KAgY2Br8 [P2/m] by r2SCAN+rVV10 -> energy above hull 56 meV/atom, cohesive energy 3.84 eV/atom, density 4.08 g/cm³
CsTl$_2$PBr$_6$ [R3m] by r2SCAN+rVV10 -> energy above hull 92 meV/atom, cohesive energy 2.67 eV/atom, density 4.67 g/cm³, formation energy with spin-orbit coupling -0.843 eV/atom
CaAlCmO$_4$ [I4mm] by r2SCAN -> energy above hull 0.0 meV/atom, cohesive energy 6.38 eV/atom, density 7.71 g/cm³, net moment 0.00 μB per formula unit, formation energy with spin-orbit coupling -3.391 eV/atom
Rb$_3$Ce$_2$YSe$_6$ [C2/m] by r2SCAN+rVV10 -> energy above hull 3 meV/atom, cohesive energy 4.67 eV/atom, density 4.75 g/cm³
K2TlMnCl8 [P-1] by r2SCAN+U+rVV10 -> energy above hull 31 meV/atom, density 3.10 g/cm³, formation energy with spin-orbit coupling -1.456 eV/atom
CeTi$_2$O$_6$ [C2/c] by r2SCAN -> energy above hull 40 meV/atom, cohesive energy 6.79 eV/atom, density 5.20 g/cm³
H$_2$S [I4$_1$/acd] by r2SCAN+rVV10 -> energy above hull 41 meV/atom, cohesive energy 2.72 eV/atom, density 1.20 g/cm³; vs measured: H2S (phase not stated): density = 1.217 g/cm³ (78 K)
La$_3$Al$_2$MoO$_9$ [P$\bar{3}$m1] by r2SCAN+U -> energy above hull 73 meV/atom, density 6.74 g/cm³